DFT results

With r²SCAN+rVV10, we obtain for AuScS<sub>2</sub> in P6<sub>3</sub>/mmc a B<sub>0</sub> of 74 GPa.

Calculations on alpha-Sr<sub>2</sub>CrO<sub>4</sub> in I4/mmm with DFT-PBEsol yield a lowest q = 0 optical phonon frequency ν<sub>opt</sub> (minus sign if imaginary) of 127.4 1/cm.

Calculations on beta-silicon nitride in P6<sub>3</sub>/m (T = 300 K) with DFT-r2SCAN yield a frequency ω at which the normalized cumulative κ<sub>L</sub> reaches 50% of 172 1/cm and a frequency ω at which the normalized cumulative κ<sub>L</sub> reaches 90% of 380 1/cm.

With DFT-HSE06, we obtain for Ga at the B position in CuHg<sub>2</sub>BSe<sub>4</sub> in I-4 (substitution level 1/5) a calculated maximum bandgap in the neighbourhood of the Fermi energy of 0.713 eV and a calculated ε(lowest unoccupied) − ε(highest occupied) of 0.713 eV.

Calculations on Al in an interstitial position in B-tantalum pentoxide in C2/c with DFT-HSE06 yield a zero-phonon transition energy for hole capture by the q = +2 defect of 4.17 eV, a Franck-Condon shift d<sub>FC</sub> for capture of a hole by a center of charge +2 of 0.84 eV, a ⟨ħω⟩ (h⁺ capture, initial q = +2) of 84 meV, a Huang–Rhys factor (lower bound) for hole capture in the +2 charge state of 9.9, a classical barrier ΔE<sub>b</sub> for non-radiative hole capture in the +2 charge state of 3.30 eV and a peak emission energy E<sub>em</sub> for hole capture at charge +2 (if radiative) of 3.33 eV.

With LDA (VWN), we obtain for VNb<sub>2</sub>CN<sub>2</sub> in P-3m1 (at the lattice parameters of TaNb<sub>2</sub>CN<sub>2</sub>) a DOS near E<sub>F</sub> (about ±0.2 eV) of 0.670 states/eV per atom and a largest atomic spin magnetic moment of 0.000 μ_B.

With DFT-r2SCAN, we obtain for Ca<sub>2</sub>ZnIn<sub>5</sub> in I4/mmm a DOS at the Fermi level of 0.43 per eV per atom.

Calculations on amorphous Si58B42 oxide with r²SCAN with HSE06's shift (remark: a learned potential made the glass) yield a calculated optical gap E<sub>opt</sub> from Tauc extrapolation of 8.329 eV and a n (λ = 633 nm) of 1.476.

With HSE06+D3, we obtain for C<sub>4</sub>H<sub>12</sub>CuN<sub>2</sub>O<sub>4</sub> in P2<sub>1</sub>/c (pressure: 0.5 GPa) a volume change of -2.515 %.

Calculations on MnAl (manganese aluminum) in Pm-3m with DFT-r2SCAN (remark: without LO-TO splitting) yield a maximum zone-center phonon frequency (no LO-TO splitting) of 308 1/cm.

Calculations on Pt<sub>3</sub>As<sub>2</sub> in C2/c with DFT-r2SCAN yield a calculated E<sub>gap</sub> of 0.00 eV.

With DFT-r2SCAN, we obtain for CeV<sub>2</sub>O<sub>6</sub>(IO<sub>3</sub>) in Pbcm a formation energy from the elements of -2.24 eV/atom.